Calculated properties

[HSE] Ti₄Co₃Pt intermetallic (C2/m) (remark: another spin order may be lower): magnetic moment = 4.86 μB per formula unit
[r²SCAN] BaSrY₂S₅ (barium strontium yttrium sulfide) (P4/mmm): magnetic moment = 0.00 μB per formula unit
[GGA-PBE] Li2AgPb (Fm-3m): magnetic moment = 0.00 μB per formula unit
[r2SCAN+rVV10] Cs2NiP (P-3m1): magnetic moment = 0.00 μB per formula unit
[GGA-PBE] YCr₄As₂ (yttrium chromium arsenide) (Pnnm): magnetic moment = 0.00 μB per formula unit
[r²SCAN] BaAuGaSe₃ (barium gold gallium selenide) (P4cc): magnetic moment = 0.00 μB per formula unit
[r2SCAN+U+rVV10] cubic NiO: magnetic moment = 0.00 μB per formula unit
[r²SCAN] FeNi₂PdPt intermetallic (P2₁/m): magnetic moment = 5.47 μB per formula unit